Calculated properties

Cd₄HgZnSe₆ (P3m1) by r2SCAN+SOC => V/N 28 Å3/atom
C₁₂H₁₅ClO₃S (C2) by r2SCAN+rVV10 => average QTAIM charge of C 0.13 e, average QTAIM charge of H 0.06 e, average QTAIM charge of O -1.18 e, average QTAIM charge of S 1.35 e, average QTAIM charge of Cl -0.28 e
Ta₂V₃Pt (P6₃/mmc) by r²SCAN => mean imaginary dielectric constant ε₂ due to interband transitions at wavelengths of 800 to 2500 nm 50
Ba2Ag3GaGe4 (P-4m2) by r²SCAN => Ba-5d N(EF) per eV per Ba atom 0.39, Ag-4d N(EF) per eV per Ag atom 0.11, Ga-4s N(EF) per eV per Ga atom 0.091, Ga-4p N(EF) per eV per Ga atom 0.16, Ge-4s N(EF) per eV per Ge atom 0.045, Ge-4p N(EF) per eV per Ge atom 0.59
Zn₂TaN₃ (Cmc2₁) by r²SCAN => n (E ∥ a) 2.554, refractive index nb (E ∥ b) 2.493, index of refraction for c-polarized light 2.518
SrCaZn2 (Pmc21) by r²SCAN => mean atoms-in-molecules (AIM) basin volume for Sr 23.4 Å3, mean atoms-in-molecules (AIM) basin volume for Ca 18.4 Å3, mean atoms-in-molecules (AIM) basin volume for Zn 37.1 Å3
Ca₂Hf₃O₈ (C2/m), Hᵢ by r2SCAN, against HSE06's band edges => donor energy level below the bottom of the conduction band 1.57 eV, acceptor ionization energy 4.25 eV, deepest defect level measured from the nearest band edge 1.57 eV, H⁺ interstitial formation energy at the top of the valence band (chemical potential from H₂ gas) -2.48 eV
Hf on 6H-SiC(0001) by r²SCAN => specific interfacial energy 0.06 J/m^2